Crystal  Symmetry  Functional  Remark  Net moment [μB/formula unit]
BaRuO4  I4_1/amd, #141  r2SCAN meta-GGA  -  0.00
LaTi4Pd2  P42/mnm  r2SCAN meta-GGA  -  0.00
Ta3W2B  Cmcm  r2SCAN meta-GGA  -  0.00
Ba2Rh4InSb3  P-4m2  r2SCAN meta-GGA  -  0.00
CrAlF6  R-3, #148  DFT (PBEsol)  -  3.00
B20 MnSi  P213  r2SCAN meta-GGA  -  2.0
Sr15Cu8CoO24  C2, #5  r²SCAN+U  -  1.00
ZnGa6SiAs8  F-43m, #216  r2SCAN meta-GGA  -  0.00
Zn3Fe2Al4O12  C2/m, #12  r²SCAN+U  -  0.00
Mn6Al2GaSi3  Immm  DFT (PBEsol)  another spin order may be lower  11.67
NiVO4  C2/m, #12  HSE06 hybrid DFT  the magnetic order is undecided  1.00
Y12ScMg45  R-3m  r2SCAN meta-GGA  -  0.00
CuWF8  P2_1, #4  r²SCAN+rVV10  -  0.00
full-Heusler MnRu2Sn  -  r2SCAN meta-GGA  not the ground state  3.19
Fe5Ga2Sn  I4/mmm, #139  r2SCAN meta-GGA  another spin order may be lower  11.56
Y6RuI10  P-1, #2  r²SCAN+rVV10  -  0.00
Hf3Sn  Cmcm, #63  r²SCAN+rVV10  -  0.00
Pd5Bi  C2/m, #12  r2SCAN meta-GGA  -  0.00
LaAuAs  P6_3/mmc, #194  DFT (PBE)  -  0.00
Sr2MnOsO6  I4/m, #87  r2SCAN meta-GGA  other calculations of this phase find no net moment  2.36
Pm6ZnSe4  Cmcm, #63  r²SCAN+rVV10  4f moments left out; the magnetic order is undecided  0.73
Zr2Ir5AlB2  P4/mbm, #127  DFT (PBE)  -  0.00
RbLiSb2O6  P-1, #2  r²SCAN+rVV10  -  0.00
Cd5Zr2Se4Cl10  P2, #3  r²SCAN+rVV10  -  0.00
CrRh3  P63/mmc  r²SCAN+SOC  other calculations of this phase find no net moment  1.54
Li2N  Fm-3m, #225  r2SCAN meta-GGA  -  1.00
TiWSi4  P4/mmm, #123  DFT (PBEsol)  -  0.00
WO2  Pna2_1, #33  r²SCAN+U  -  0.00
MgAlVO4  P4_122, #91  r2SCAN meta-GGA  the magnetic order is undecided  0.00
FeRhSb6  C2/m, #12  r²SCAN+rVV10  -  0.00
Be5TiN4  Pbcm, #57  r2SCAN meta-GGA  -  0.00
Sr2MnGaO5  Ima2  r²SCAN+U+rVV10  -  0.00